formula	symmetry	method	result
Hg-Sr-Bi compound Hg4SrBi2	R-3m	DFT-PBEsol	cell volume V (hexagonal axes, Z = 3) 605.4 Å³
strontium thallium phosphide (SrTl2P2)	P63/mmc	DFT (LDA)	conventional cell volume (Z = 2) 261.3 Å³
L21 Pd2ZrAl	-	PET-MAD (a learned potential that was trained on r2SCAN), at its own relaxed structure and not DFT's	conventional cell volume (16 atoms) 265.1 Å³
rubidium magnesium antimonide (RbMgSb)	P4/nmm	DFT-r2SCAN	unit cell volume 204.9 Å³; number of atoms in the cell 6
calcium cadmium arsenide (Ca3Cd2As4)	C2/m	PET-OMat-S (machine-learned potential)	conventional cell volume (Z = 2) 444.3 Å³; volume per atom 24.68 Å³
Br4 Cs3 Fr3 H2	C2/m	PET-MAD-S 1.6 (machine-learned potential)	unit cell volume 1060 Å³; number of formula units Z 2
CaMgF4	P4/mmm	PET-MAD-S 1.6 (machine-learned potential)	unit-cell volume 70.12 Å³; number of formula units Z 1
copper indium oxide (CuIn8O8)	Fm-3m	DFT-r2SCAN	volume of the unit cell 1082 Å³; number of atoms in the cell 68; volume per atom 15.91 Å³
pyrite PdSe2	-	DFT-PBEsol	unit cell volume 232.9 Å³; number of atoms in the cell 12
Mg15 Nb1 O48 Si16	Cm	DFT-r2SCAN	cell volume 1363 Å³; number of atoms in the cell 160
Al1 As1 In2 P2	I4/mmm	DFT-r2SCAN	unit-cell volume (Z = 2) 238.9 Å³; volume per atom 19.91 Å³
Ag2CdCl5	Cmcm	r2SCAN+rVV10	cell volume V (32 atoms) 825.3 Å³; volume per atom 25.79 Å³
Sr-Zr-Rh compound SrZrRh2	P4/mmm	PET-OMat-S (machine-learned potential)	unit cell volume 82.59 Å³; number of formula units Z 1
W2TcAlSi5	P4/nmm	DFT-r2SCAN	cell volume (Z = 2) 241.6 Å³; volume per atom 13.42 Å³
Hg1 S3 Se1 Zn3	P3m1	optB88-vdW	conventional cell volume 182.2 Å³; number of formula units Z 1
Li-Bi compound Li3Bi	Pm-3m	DFT-HSE06	conventional cell volume (4 atoms) 156.4 Å³
technetium manganese silicide (TcMnSi2)	P21	DFT-PBEsol	cell volume (8 atoms) 98.72 Å³
Ru-Pb compound RuPb8	P-62m	HISS	unit-cell volume (Z = 1) 251.9 Å³
ordered Zr0.5Ti0.5Si	P21/m	DFT (LDA)	unit cell volume (8 atoms) 125.1 Å³; volume per atom 15.63 Å³
Ir2PdSi2	P4/mbm	GAM	cell volume (10 atoms) 134.2 Å³
Mg-Rh-Al compound Mg3Rh4Al	Im-3m	DFT-PBEsol	unit-cell volume (16 atoms) 226.1 Å³
scandium magnesium hafnium nitride (ScMgHf2N)	P4/mmm	DFT-r2SCAN	volume of the conventional unit cell (5 atoms) 88.80 Å³; volume per atom 17.76 Å³
fct CoPt	-	OFR2	cell volume V 26.05 Å³; number of atoms in the cell 2
Zr-Fe-Co-Al compound ZrFe3Co8Al4	P4/mmm	DFT-r2SCAN	volume of the unit cell 190.9 Å³; number of atoms in the cell 16; volume per atom 11.93 Å³